tetragonal Sn₂Zr₃ in P4/mbm by r2SCAN meta-GGA => cell volume 228.4 Å³, number of formula units Z 2
tetragonal GaScY in P4/nmm by mBEEF => cell volume (Z = 2) 146.4 Å³
orthorhombic PbKP in Imma by DFT-LDA => cell volume 315.1 Å³, number of formula units Z 4
CrB-type YGe by optB88-vdW => cell volume (Z = 4) 185.9 Å³, volume per atom 23.24 Å³
orthorhombic PbSi₅C₆ in C222 by DFT (PBEsol) => cell volume (24 atoms) 272.8 Å³, volume per atom 11.37 Å³
Ta2Mo2O11 in R-3m by PBE+D3(BJ) => cell volume (hexagonal axes) 706.6 Å³, number of atoms in the cell 45
monoclinic Al₁₅Zn₁₆BiO₁₆N₁₆ in Cm by r2SCANh => cell volume 1431 Å³, number of formula units Z 2, volume per atom 11.18 Å³
trigonal Al₂AuPd in P3̄m1 by DFT (PBEsol) => cell volume 68.94 Å³, number of formula units Z 1
AgPbBrCl2 in Pm by r2SCAN meta-GGA => cell volume 167.8 Å³, number of atoms in the cell 5, volume per atom 33.56 Å³
rhombohedral AlAgSe₂ in R3̄m by optB88-vdW => cell volume (hexagonal axes, 12 atoms) 283.5 Å³
monoclinic Zn₂Si₂As₃P in C2 by r2SCAN meta-GGA => cell volume 332.6 Å³, number of atoms in the cell 16
tetragonal AlNi₆Ti in P4/mmm by DFT (PBE) => cell volume (Z = 1) 92.25 Å³, volume per atom 11.53 Å³
tetragonal Ni₂ZrSi₅ in I4/mmm by r2SCAN meta-GGA => cell volume 218.9 Å³, number of atoms in the cell 16
tetragonal ZrCo₂BaO₆ in P4/mmm by DFT (PBEsol) => cell volume 103.6 Å³, number of atoms in the cell 10, volume per atom 10.36 Å³
rhombohedral Zn₂Pb₂S₃Se in R3m by r2SCAN meta-GGA => cell volume (hexagonal axes) 648.1 Å³, number of atoms in the cell 24
trigonal GaPdLiF₆ in P3̄1c by r2SCAN meta-GGA => cell volume 203.7 Å³, number of formula units Z 2
BN in P-6m2 by DFT-LDA => cell volume (4 atoms) 34.00 Å³
cubic InSc₃N₄ in Pm3̄m by DFT (PBE) => cell volume (8 atoms) 95.08 Å³
tetragonal SnHf₂O₂ in I4/mmm by r2SCAN meta-GGA => cell volume 155.1 Å³, number of formula units Z 2
KTl2Fe3O6 in P21 by r2SCAN+rVV10 => cell volume (Z = 2) 409.4 Å³
monoclinic VTi₄O₅ in C2/m by r2SCAN meta-GGA => cell volume 212.6 Å³, number of formula units Z 2, volume per atom 10.63 Å³
rhombohedral SnInCu in R3̄m by r2SCAN meta-GGA => cell volume (hexagonal axes) 384.6 Å³, number of atoms in the cell 18, volume per atom 21.37 Å³
Ta2W2Cu in I4/mmm by PET-OMat-S (machine-learned potential) => cell volume 162.0 Å³, number of atoms in the cell 10
hexagonal AlTe in P6̄m2 by r2SCAN+rVV10 => cell volume (Z = 4) 250.3 Å³
triclinic RuAgCsBr₃Cl₃ in P1 by DFT (PBEsol) => cell volume (Z = 1) 299.0 Å³
orthorhombic Pd₄Ba₃P₄ in Pmmm by r2SCAN meta-GGA => cell volume 238.4 Å³, number of formula units Z 1
Tl3Ce2NpS6 in C2/m by r2SCAN+rVV10 => cell volume 667.0 Å³, number of atoms in the cell 24, volume per atom 27.79 Å³
CsKPtF6 in F-43m by DFT-LDA => cell volume (Z = 4) 593.0 Å³
tetragonal Al₆PdCa in P4/mmm by MACE-MPA-0 (machine-learned potential) => cell volume 155.6 Å³, number of atoms in the cell 8, volume per atom 19.45 Å³
tetragonal SnRuLu in P4/nmm by LAK => cell volume 136.6 Å³, number of atoms in the cell 6
zinc-blende GaN by Tersoff (force field) => cell volume 91.04 Å³, number of formula units Z 4
hexagonal Mo₆GeSi₂ in P6̄2m by PET-OMat-S (machine-learned potential) => cell volume (Z = 1) 134.9 Å³